DFT results

HgZnTe2 (I-42d) (start: r²SCAN, carriers: electrons) was studied in G0W0 from r2SCAN, with spin-orbit coupling where it matters, at 300 K, where its density-of-states mass of the electrons by G0W0 equals 0.06 mₑ.
La₂Ni₃OsSi₄ (P4̄m2) was studied in r2SCAN, where its mean Bader basin volume (La) equals 19.6 Å³, its mean Bader basin volume (Ni) equals 14.5 Å³, its mean Bader basin volume (Os) equals 22.7 Å³ and its mean Bader basin volume (Si) equals 14.7 Å³.